Computed values

According to r²SCAN, MoCrIr6 in #187 has a Curie temperature of 401 K, a mean field temperature of 576 K, a Curie Weiss temperature of 576 K and a magnon bandwidth of 424 meV.